[r2SCAN] GaFe14Mn [No. 65]: cell volume per atom = 12.0 A^3/atom
[r2SCAN] Co3FeY2Si4 [No. 115]: shortest Co–Si bond length = 2.24 Å, shortest Fe–Si bond length = 2.24 Å, shortest Y–Si bond length = 3.02 Å
[HSE06] MoZrN2 [No. 62]: cell volume per atom = 10.8 A^3/atom
[HSE06] HfBa4O6 [No. 167], (10-11) slab, top layer Ba, then O, from the bulk band edges: surface electron affinity χ = 0.08 eV
[HSE06] Cu3Nb [No. 225]: electronic density of states near the Fermi level (within about 0.2 eV) = 0.219 states/eV per atom, mean Fermi velocity ⟨vF⟩ = 5.763 10⁵ m/s
[r2SCAN] NiBaGe [No. 62]: volume-specific absorption cross-section σ_abs/V of a small sphere in H₂O (400–700 nm) = 23 μm²/μm³, volume-specific absorption cross-section σ_abs/V of a small sphere in H₂O (700–1350 nm) = 8.0 μm²/μm³
[r2SCAN+rVV10 with HSE06 band edges] Ag3K3As2 [No. 166], Ag-site Sr, under the most favorable growth conditions for the defect: formation energy E_f of the defect with charge +1 for a Fermi level at the top of the valence band = 1.46 eV, formation energy E_f of the defect with charge 0 for a Fermi level at the top of the valence band = 2.89 eV, formation energy E_f of the defect with charge -1 for a Fermi level at the top of the valence band = 5.12 eV
[HSE06] CeLiK2Cl6 [No. 14]: calculated Eg^dir = 4.85 eV
[r2SCAN+rVV10 with HSE06 band edges] Al2Mg2S5 [No. 164], native Al interstitial (remark: further charges may be stable): transition level ε(3+/+) measured from the VBM = 1.45 eV, transition level ε(3+/+) measured down from the CBM = 1.48 eV
[HSE06] chalcopyrite copper gallium telluride, +3% [100] uniaxial strain: cell volume per atom = 27.9 A^3/atom
[r2SCAN+rVV10] C8H17N3O4 [No. 4]: E_above_hull = 160 meV/atom, cohesive energy = 4.36 eV atom⁻¹, crystal density = 1.37 g/cm³
[r2SCAN+rVV10] NpY3Cs4Se8 [No. 166]: effective mass of holes in the a–b plane = 1.8 m₀, hole eff. mass (c direction) = 6.2 m₀
[M05] barium metasilicate [No. 19], -3.6% biaxial strain parallel to (100): calculated energy gap = 7.91 eV
[r2SCAN] PdAl4Ge [I41/amd]: Pd 4d PDOS per atom integrated over occupied states = 9.3, occupied Pd 4d band centre relative to EF = -5.00 eV, Al 3p PDOS per atom integrated over occupied states = 1.9, occupied Al 3p band centre relative to EF = -4.27 eV, Ge 4s PDOS per atom integrated over occupied states = 1.2, occupied Ge 4s band centre relative to EF = -9.57 eV
[r2SCAN+rVV10] a-Si0.57B0.43O1.78 (remark: a learned potential made the glass): mass per unit volume = 2.032 g/cm³, modulus of elasticity = 43.535 GPa, cation coordination number (mean) = 3.559, mean nearest-neighbour bond distance = 1.527 Å, ΔEf = -2.793 eV atom⁻¹
[an independent-particle absorption spectrum (r2SCAN, shifted to HSE06's gap)] In2CuLiTe4 [No. 82]: calculated optical absorption edge minus bandgap = 0.03 eV, Δn at 589 nm = 0.100, refractive index n (λ = 589 nm) = 3.34
[r2SCAN+rVV10] Ta3Bi2Se6 [No. 193]: DOS at EF with SOC = 0.35 per eV per atom
[PBEsol] AgRuF6 [No. 148], +2.4% [0001] uniaxial strain: cell volume per atom = 14.7 A^3/atom
[r2SCAN] RuCoYSi2 [No. 119]: G-modulus = 99.9 GPa, modulus of elasticity = 248 GPa, Poisson's ratio ν = 0.24, crystal density = 6.52 g/cm³, bulk modulus −V(∂P/∂V) = 158 GPa, Ranganathan–Ostoja-Starzewski anisotropy index = 0.12
[TASK] PbIn2I3Cl3 [No. 1]: calculated energy gap = 2.27 eV
[r2SCAN] TmZnAl [P63/mmc]: density of states at the Fermi level = 0.60 per eV per atom
[r2SCAN] CdPd5P [No. 123], (100) slab, top layer Pd3P, then Pd2Cd: E_vac − EF = 4.90 eV
[r2SCAN] La2Pt15Au2 [R-3m]: Au 5d PDOS per atom integrated over occupied states = 9.7, occupied Au 5d band centre relative to EF = -4.14 eV
[r2SCAN+U] Ni2ZnO4 [No. 8]: magnetisation μ0M = 0.11 T